Simulation summary

At the DFT (r2SCAN) level, pyrargyrite (silver orthothioantimonite) shows a ρ of 5.63 g/cc, an E_compound − E_competing phases of 9 meV atom⁻¹ and a cohesive energy per atom of 3.07 eV per atom. Measurements on Ag3SbS3 (R3c) find a density of 5.85 g/cm³. According to r2SCAN+rVV10, USb2O6 (C2/m) has a ρ of 7.26 g/cc, an E_compound − E_competing phases of 7 meV atom⁻¹ and a cohesive energy per atom of 5.47 eV per atom. According to DFT (r2SCAN), Ba3Hg4Te (R-3m) has a ρ of 7.80 g/cc, an E_compound − E_competing phases of 42 meV atom⁻¹, a cohesive energy per atom of 2.21 eV per atom and a DOS(E_F) of 0.69 per eV per atom. According to DFT (r2SCAN), RaBa (P-6m2) has a ρ of 4.33 g/cc. According to DFT (r2SCAN), YPd2Be2 (I4/mmm) has a ρ of 7.04 g/cc, a cohesive energy per atom of 4.58 eV per atom and a DOS(E_F) of 0.46 per eV per atom. At the r2SCAN+D4 level, gamma-silver monoiodide shows a ρ of 5.58 g/cc and an E_compound − E_competing phases of 10 meV atom⁻¹. When it is measured, the density is 5.67 g/cm³ (sphalerite). According to DFT (r2SCAN), CaO6 (I-42d) has a ρ of 2.15 g/cc, an E_compound − E_competing phases of 203 meV atom⁻¹ and a cohesive energy per atom of 3.47 eV per atom. According to DFT (r2SCAN), SrCuSi (P63/mmc) has a ρ of 4.39 g/cc, a cohesive energy per atom of 3.84 eV per atom and a DOS(E_F) of 0.63 per eV per atom. According to DFT (PBE), MgCoGa2 (P21/c) has a ρ of 6.01 g/cc, a cohesive energy per atom of 3.22 eV per atom and a DOS(E_F) of 0.22 per eV per atom. At the DFT (r2SCAN) level, KLi2P2 (I4/mmm) shows a ρ of 1.96 g/cc, an E_compound − E_competing phases of 85 meV atom⁻¹, a cohesive energy per atom of 2.76 eV per atom and a DOS(E_F) of 0.41 per eV per atom. At the r2SCAN+rVV10 level, Cu4TiSe4 (I-42m) shows a ρ of 5.88 g/cc and a cohesive energy per atom of 4.15 eV per atom. According to DFT (r2SCAN), LuZnPO (R-3m) has a ρ of 7.58 g/cc, an E_compound − E_competing phases of -6 meV atom⁻¹ and a cohesive energy per atom of 5.04 eV per atom. According to DFT (r2SCAN), tetragonal BaNi2As2 has a ρ of 6.68 g/cc, an E_compound − E_competing phases of -7 meV atom⁻¹, a cohesive energy per atom of 4.16 eV per atom and a DOS(E_F) of 0.70 per eV per atom. According to r2SCAN+U, manganese(II) metavanadate (MnV2O6) (C2/c) has a ρ of 3.32 g/cc and an E_compound − E_competing phases of -22 meV atom⁻¹. At the r2SCAN+D4 level, CuC4N3 (P21) shows a ρ of 2.26 g/cc and an E_compound − E_competing phases of 474 meV atom⁻¹. According to DFT (r2SCAN), LiSrPdH3 (P63/mmc) has a ρ of 4.30 g/cc, an E_compound − E_competing phases of 50 meV atom⁻¹ and a cohesive energy per atom of 2.93 eV per atom. At the r2SCAN+U level, manganese(IV) fluoride (MnF4) (I-42d) shows a ρ of 2.01 g/cc and an E_compound − E_competing phases of 24 meV atom⁻¹. At the DFT (r2SCAN) level, cupric nitrate (Cu(NO3)2) (P21/c) shows a ρ of 2.49 g/cc, an E_compound − E_competing phases of 31 meV atom⁻¹ and a cohesive energy per atom of 3.73 eV per atom. At the DFT (r2SCAN) level, Mn3NiN (P4/mmm) shows a ρ of 6.67 g/cc, an E_compound − E_competing phases of 10 meV atom⁻¹, a cohesive energy per atom of 4.23 eV per atom and a DOS(E_F) of 0.36 per eV per atom. At the DFT (r2SCAN) level, CuPdO2 (Pmna) shows a ρ of 7.25 g/cc and a cohesive energy per atom of 4.13 eV per atom. According to DFT (r2SCAN), Zr2Nb2Pb2C3 (P-3m1) has a ρ of 8.69 g/cc, a cohesive energy per atom of 6.46 eV per atom and a DOS(E_F) of 0.324 per eV per atom. At the DFT (r2SCAN) level, Ga3Al2SbAs4 (Cm) shows a ρ of 4.75 g/cc, an E_compound − E_competing phases of 19 meV atom⁻¹ and a cohesive energy per atom of 3.43 eV per atom. At the r2SCAN+rVV10 level, SnOsSe (Pmn21) shows a ρ of 10.94 g/cc, an E_compound − E_competing phases of 191 meV atom⁻¹ and a cohesive energy per atom of 4.99 eV per atom. According to r2SCAN+rVV10, Na2Rh(OH)6 (P-1) has a ρ of 3.26 g/cc, an E_compound − E_competing phases of 4 meV atom⁻¹ and a cohesive energy per atom of 3.85 eV per atom. At the DFT (r2SCAN) level, Li2SiSe3 (Cmc21) shows a ρ of 3.35 g/cc and a cohesive energy per atom of 3.57 eV per atom. At the DFT (r2SCAN) level, AgCrGeS4 (Pm) shows a ρ of 4.20 g/cc, an E_compound − E_competing phases of 59 meV atom⁻¹ and a cohesive energy per atom of 3.69 eV per atom. At the DFT (PBEsol) level, HfO2 (C2/m) shows a ρ of 6.81 g/cc. When HfO2 (phase not stated) is measured, the density is 10.2 g/cm³. At the r2SCAN+rVV10 level, Rb2Au3Bi (R3m) shows a ρ of 8.40 g/cc, an E_compound − E_competing phases of 84 meV atom⁻¹, a cohesive energy per atom of 2.84 eV per atom and a DOS(E_F) of 0.13 per eV per atom. According to r2SCAN+rVV10, Cs2PbSnTe4 (I-42m) has a ρ of 5.60 g/cc and a cohesive energy per atom of 3.04 eV per atom. According to r2SCAN+U, BaCo2O4 (Cmce) has a ρ of 4.83 g/cc. At the r2SCAN+rVV10 level, Li2BeO2 (P-3m1) shows a ρ of 2.64 g/cc, an E_compound − E_competing phases of 379 meV atom⁻¹ and a cohesive energy per atom of 4.60 eV per atom. According to DFT (r2SCAN), CoMnRhS4 (Imma) has a ρ of 4.82 g/cc, an E_compound − E_competing phases of 10 meV atom⁻¹ and a cohesive energy per atom of 4.32 eV per atom.